## Al2CO (R-3m), at 600 K
r²SCAN results
size of cubic forces relative to harmonic forces in per cent for classical thermal motion: 17
4ph percentage of the scattering rate of heat-carrying modes: 13
percentage of lattice thermal conductivity from wave-like tunnelling: 11

## copper aluminum selenide CuAl₅Se₈ (F-43m), T = 300 K
r²SCAN results
size of cubic forces relative to harmonic forces in per cent for classical thermal motion: 18
4ph percentage of the scattering rate of heat-carrying modes: 6
percentage of lattice thermal conductivity from wave-like tunnelling: 6

## NiMoO4 (Cmcm), at 600 K
r²SCAN+U results
size of cubic forces relative to harmonic forces in per cent for classical thermal motion: 20
4ph percentage of the scattering rate of heat-carrying modes: 10
percentage of lattice thermal conductivity from wave-like tunnelling: 8

## La2MgSnO6 (P21/c), at 600 K
r²SCAN results
size of cubic forces relative to harmonic forces in per cent for classical thermal motion: 21
4ph percentage of the scattering rate of heat-carrying modes: 9
percentage of lattice thermal conductivity from wave-like tunnelling: 23

## Ba₂AsP (Cm), T = 300 K
r²SCAN+rVV10 results
size of cubic forces relative to harmonic forces in per cent for classical thermal motion: 21
4ph percentage of the scattering rate of heat-carrying modes: 7
percentage of lattice thermal conductivity from wave-like tunnelling: 2

## GeAsP (C2), T = 600 K
r²SCAN+rVV10 results
size of cubic forces relative to harmonic forces in per cent for classical thermal motion: 22
4ph percentage of the scattering rate of heat-carrying modes: 11
percentage of lattice thermal conductivity from wave-like tunnelling: 1

## Sr4CrMoO8 (C2/m), at 600 K
r²SCAN+U results
size of cubic forces relative to harmonic forces in per cent for classical thermal motion: 21
4ph percentage of the scattering rate of heat-carrying modes: 16
percentage of lattice thermal conductivity from wave-like tunnelling: 20

## strontium tantalum oxide Sr₃Ta₂O₈ (C2/c), T = 300 K
r²SCAN results
size of cubic forces relative to harmonic forces in per cent for classical thermal motion: 15
4ph percentage of the scattering rate of heat-carrying modes: 4
percentage of lattice thermal conductivity from wave-like tunnelling: 10

## scandium titanium oxide Sc₂TiO₅ (Cmcm), T = 600 K
r²SCAN results
size of cubic forces relative to harmonic forces in per cent for classical thermal motion: 19
4ph percentage of the scattering rate of heat-carrying modes: 14
percentage of lattice thermal conductivity from wave-like tunnelling: 21

## MoRu7 (P-6m2), at 300 K
r²SCAN results
size of cubic forces relative to harmonic forces in per cent for classical thermal motion: 12
4ph percentage of the scattering rate of heat-carrying modes: 13
percentage of lattice thermal conductivity from wave-like tunnelling: 1

## ZrSnO4 (I-4m2), at 300 K
r²SCAN results
size of cubic forces relative to harmonic forces in per cent for classical thermal motion: 13
4ph percentage of the scattering rate of heat-carrying modes: 6
percentage of lattice thermal conductivity from wave-like tunnelling: 1

## K₂B₂Se₇ (C2/c), T = 300 K
r²SCAN+rVV10 results
size of cubic forces relative to harmonic forces in per cent for classical thermal motion: 18
4ph percentage of the scattering rate of heat-carrying modes: 10
percentage of lattice thermal conductivity from wave-like tunnelling: 17

## Ba₄Ga₂Te₂S₅ (P4/mbm), T = 600 K
r²SCAN+rVV10 results
size of cubic forces relative to harmonic forces in per cent for classical thermal motion: 27
4ph percentage of the scattering rate of heat-carrying modes: 10
percentage of lattice thermal conductivity from wave-like tunnelling: 16

## Sr₂SiTe₂S₂ (P2₁/m), T = 600 K
r²SCAN+rVV10 results
size of cubic forces relative to harmonic forces in per cent for classical thermal motion: 26
4ph percentage of the scattering rate of heat-carrying modes: 19
percentage of lattice thermal conductivity from wave-like tunnelling: 25

## farringtonite-type Co3(PO4)2 (P21/c), at 300 K
r²SCAN+U results
size of cubic forces relative to harmonic forces in per cent for classical thermal motion: 14
4ph percentage of the scattering rate of heat-carrying modes: 10
percentage of lattice thermal conductivity from wave-like tunnelling: 9

## Pb₂CdO₂Br₂ (C2/m), T = 600 K
r²SCAN+rVV10 results
size of cubic forces relative to harmonic forces in per cent for classical thermal motion: 28
4ph percentage of the scattering rate of heat-carrying modes: 21
percentage of lattice thermal conductivity from wave-like tunnelling: 15